First-principles data

- BaMgPt2Zn in I-4m2: GGA-PBEsol cell volume V (10 atoms) 210.9 Å³, volume per atom 21.09 Å³
- TaSbO5 in I4mm: GGA-PBE cell volume 263.4 Å³, number of formula units Z 2, volume per atom 18.81 Å³
- Ca5ZnO6 in P2/m: r2SCAN meta-GGA conventional cell volume (12 atoms) 158.1 Å³
- CrAs2O7 in P2_1: r2SCAN meta-GGA conventional cell volume (Z = 2) 270.4 Å³
- TiCo2B4 in Immm: PET-OMat-S (machine-learned potential) volume of the unit cell 113.9 Å³, number of formula units Z 2
- SnSi2 in I-4m2: GFN1-xTB (tight binding) cell volume V 301.6 Å³, number of atoms in the cell 12
- K2CdSiTe4 in I-42m: BEEF-vdW cell volume (Z = 2) 564.3 Å³
- YRh6As4 in P-6m2: r2SCAN meta-GGA unit-cell volume (Z = 1) 170.9 Å³
- ThHf2Bi in Cmcm: r2SCAN meta-GGA unit-cell volume 429.6 Å³, number of atoms in the cell 16
- rock-salt SrSe in Fm-3m: vdW-DF2 conventional cell volume 263.0 Å³, number of atoms in the cell 8, volume per atom 32.88 Å³
- W3Ni2 in P4/mmm: GGA-PBE volume of the conventional unit cell 140.2 Å³, number of formula units Z 2
- anhydrite (calcium sulfate) in Cmcm: DFT-LDA volume of the conventional unit cell 292.7 Å³, number of atoms in the cell 24
- ordered MgIn0.125Al1.875GeN4 in I-4: r2SCANh cell volume V 1421 Å³, number of atoms in the cell 128
- KNbF6 in Cmcm: GGA-PBE unit-cell volume 881.3 Å³, number of formula units Z 4
- SmBi3O6 in Pa-3: r2SCAN meta-GGA conventional cell volume 1406 Å³, number of formula units Z 8, volume per atom 17.57 Å³
- Cr6Pt in R-3: r2SCAN meta-GGA volume of the unit cell (hexagonal axes, Z = 3) 290.4 Å³, volume per atom 13.83 Å³